{"compound": "ordered Ti0.5Zr0.5S2", "space_group": "P-3m1, no. 164", "method": "SevenNet-l3i5+D3(BJ) (machine-learned potential)", "volume of the unit cell (12 atoms) [Å³]": 240.7}
{"compound": "CuAlTe2", "space_group": "Pmc21, no. 26", "method": "HSEsol", "unit cell volume [Å³]": 214.4, "number of formula units Z": 2, "volume per atom [Å³]": 26.80}
{"compound": "Mg3HgS2Cl4", "space_group": "C2/m, no. 12", "method": "HSE06 hybrid DFT", "unit-cell volume (20 atoms) [Å³]": 523.0}
{"compound": "NbSbO5", "space_group": "C2/m", "method": "HSE06 hybrid DFT", "unit cell volume (Z = 4) [Å³]": 380.5}
{"compound": "LaY2Pd4Ga2", "space_group": "C2/m", "method": "r2SCAN meta-GGA", "unit cell volume (Z = 2) [Å³]": 375.1}
{"compound": "TaSi2", "space_group": "Fddd, no. 70", "method": "r2SCAN meta-GGA", "unit cell volume (24 atoms) [Å³]": 349.2, "volume per atom [Å³]": 14.55}
{"compound": "Ru6Ga5Ge", "space_group": "P-3m1", "method": "r2SCAN meta-GGA", "volume of the conventional unit cell (Z = 1) [Å³]": 161.9, "volume per atom [Å³]": 13.49}
{"compound": "MnO", "space_group": "Cm, no. 8", "method": "PET-OMat-S (machine-learned potential)", "remark": "doubtful", "conventional cell volume [Å³]": 171.4, "number of formula units Z": 6, "volume per atom [Å³]": 14.28}
{"compound": "ScInZr2C4", "space_group": "Cmmm", "method": "r²SCAN+SOC", "cell volume V [Å³]": 210.9, "number of formula units Z": 2}
{"compound": "C14H34B18CoOS4", "space_group": "P1", "method": "r²SCAN+rVV10", "cell volume V [Å³]": 673.9, "number of atoms in the cell": 72}
{"compound": "GdPdTl", "space_group": "P-62m, no. 189", "method": "CHGNet 0.3.0 (machine-learned potential)", "unit cell volume (Z = 3) [Å³]": 209.6, "volume per atom [Å³]": 23.29}
{"compound": "CaAl2P2", "space_group": "P63/mmc, no. 194", "method": "HSE06 hybrid DFT", "volume of the unit cell [Å³]": 212.8, "number of formula units Z": 2}
{"compound": "ZrWSi4", "space_group": "F222, no. 22", "method": "MACE-MPA-0 (machine-learned potential)", "unit cell volume (Z = 4) [Å³]": 358.2, "volume per atom [Å³]": 14.93}
{"compound": "AgTe2Se", "space_group": "I4/mmm, no. 139", "method": "WC", "cell volume (Z = 2) [Å³]": 204.7, "volume per atom [Å³]": 25.59}
{"compound": "CaRh3SiGe", "space_group": "P-6m2, no. 187", "method": "MS-PBEl", "cell volume V (6 atoms) [Å³]": 99.72, "volume per atom [Å³]": 16.62}
{"compound": "Nb3MoRu2", "space_group": "Cmmm, no. 65", "method": "r2SCAN meta-GGA", "volume of the unit cell [Å³]": 192.4, "number of formula units Z": 2, "volume per atom [Å³]": 16.04}
{"compound": "TiNiP", "space_group": "P-62m, no. 189", "method": "r2SCAN meta-GGA", "volume of the unit cell [Å³]": 111.4, "number of formula units Z": 3}
{"compound": "U2N2Se", "space_group": "P-3m1, no. 164", "method": "DFT (PBE)", "unit cell volume [Å³]": 87.55, "number of formula units Z": 1, "volume per atom [Å³]": 17.51}
{"compound": "CaIrFeP2", "space_group": "I-4m2, no. 119", "method": "DFT-LDA", "unit cell volume [Å³]": 144.1, "number of formula units Z": 2}
{"compound": "Bi2Sb4Te9", "space_group": "P-3m1", "method": "r²SCAN+D3(BJ)", "cell volume V (Z = 1) [Å³]": 501.7}
{"compound": "Hf3Ge3N8", "space_group": "R-3m, no. 166", "method": "DFT (PBEsol)", "unit cell volume (hexagonal axes, 42 atoms) [Å³]": 488.3, "volume per atom [Å³]": 11.63}
{"compound": "LuCuSe2", "space_group": "P-421m, no. 113", "method": "r2SCAN meta-GGA", "unit cell volume (Z = 2) [Å³]": 176.2}
{"compound": "MgCdZn3O5", "space_group": "Imm2, no. 44", "method": "SOGGA", "conventional cell volume [Å³]": 251.5, "number of formula units Z": 2}
{"compound": "HfTiMoPd", "space_group": "P4mm", "method": "SCAN", "cell volume V (4 atoms) [Å³]": 66.23}
{"compound": "Ta2VMnCo2", "space_group": "C2/m, no. 12", "method": "r2SCAN meta-GGA", "remark": "doubtful", "conventional cell volume [Å³]": 160.8, "number of atoms in the cell": 12}
{"compound": "AlSn2TaO6", "space_group": "P-31c, no. 163", "method": "HSE06 hybrid DFT", "volume of the conventional unit cell (20 atoms) [Å³]": 350.6, "volume per atom [Å³]": 17.53}
{"compound": "Zr3TiPb2O4", "space_group": "Amm2, no. 38", "method": "MACE-MPA-0 (machine-learned potential)", "conventional cell volume [Å³]": 316.9, "number of formula units Z": 2}
{"compound": "cubic BaTiO3", "space_group": "Pm-3m, no. 221", "method": "r²SCAN+rVV10", "unit cell volume [Å³]": 63.94, "number of atoms in the cell": 5}
{"compound": "PbGaAlSe4", "space_group": "P4/nbm, no. 125", "method": "MS0", "unit-cell volume (14 atoms) [Å³]": 376.1}
{"compound": "K2CoF6", "space_group": "Fm-3m, no. 225", "method": "DFT (PBEsol)", "remark": "doubtful", "unit-cell volume [Å³]": 522.3, "number of formula units Z": 4, "volume per atom [Å³]": 14.51}
{"compound": "LiNbO3", "space_group": "R-3c, no. 167", "method": "DFT-LDA", "volume of the conventional unit cell (hexagonal axes, Z = 6) [Å³]": 268.6}
{"compound": "Fe2Ni3Pd", "space_group": "P4/mmm, no. 123", "method": "SevenNet-l3i5 (machine-learned potential)", "unit cell volume [Å³]": 71.68, "number of atoms in the cell": 6, "volume per atom [Å³]": 11.95}